Simulation summary

Task: estimate the hybrid DFT (HSE06) result for Cs1 F6 K1 Rh1 (space group P312).
Answer: sizes of the largest moments within atomic spheres (Rh) 0.64 μB